DFT results

MgAgBr3 (space group P-31m) | r2SCAN+rVV10 | average electron effective mass: 0.34 m_e
CuIrLa2 (space group Amm2) | DFT (r2SCAN) | ε2 at 0.5 eV excluding the intraband (Drude) term: 56 | ε2 at 0.75 eV excluding the intraband (Drude) term: 29 | ε2 at 1 eV excluding the intraband (Drude) term: 18 | ε2 at 1.25 eV excluding the intraband (Drude) term: 12 | ε2 at 1.5 eV excluding the intraband (Drude) term: 18 | ε2 at 2 eV excluding the intraband (Drude) term: 21
Ti7Ga2O6 (space group C2/m) | DFT (r2SCAN) (remark: may be too low, without LO-TO splitting) | high-frequency edge of the phonon DOS: 690 cm^-1
TaRuSi (space group Ima2) | DFT (r2SCAN) | shortest Ru–Si bond length: 2.44 Å | shortest Ta–Si bond length: 2.56 Å
NiAuSb (space group F-43m), (110) surface plane, film thickness 6.4 Å | DFT (PBEsol) | WF: 4.8 eV
AlW2ZrC2 (space group P63/mmc), using the ZrTa2AlC2 cell parameters | DFT (r2SCAN) | mean nearest-neighbor separation: 2.308 Å | average distance from the W site to its 3 nearest neighbors: 2.162 Å
Co2Ni3Al3 (space group P4/mmm) | DFT (r2SCAN) (remark: without LO-TO splitting) | maximum zone-center phonon frequency (no LO-TO splitting): 362 cm^-1
Sr2Ca3Si7 (space group P-62m) | DFT (r2SCAN) | intraband plasma frequency: 2.49 eV | √⟨v_F²⟩: 4.86 ×10⁵ m/s | bulk resistivity × electron mean free path: 39.9 ×10⁻¹⁶ Ω m² | ħω_p,min: 1.15 eV | highest plasma frequency ωp in any direction: 4.00 eV | ρλ along the most favorable axis: 16.1 ×10⁻¹⁶ Ω m²